DFT results

compound, space group, theory, result
monoclinic TlInP2S6, "P21, #4", DFT-r2SCAN, volume of the unit cell 525.8 Å³; number of formula units Z 2
orthorhombic BaCu5As3, "Cmcm, #63", DFT-r2SCAN, volume of the unit cell 619.2 Å³; number of atoms in the cell 36
cubic TaAl, "Pm-3m, #221", HISS, volume of the unit cell (Z = 1) 32.77 Å³
orthorhombic Sc3Ti3N5, "Pmmm, #47", DFT-r2SCAN, volume of the unit cell (Z = 1) 124.6 Å³